Computed values

NiAs-type chromium monoantimonide [P6$_{3}$/mmc, no. 194] / DFT (PBE) (remark: other calculations of this phase find no net moment) / net moment per formula unit: 2.80 μB
SrSc34O5N30 [I4/m] / r2SCAN meta-GGA / net moment: 0.00 μB/formula unit